* monoclinic Fe₉Ge (space group C2/m, #12), ε_[001] = +2.4%, uniaxial: PBEsol longest Fe bond length in the first coordination shell 2.919 Å, ⟨ε_⊥⟩ -0.471 %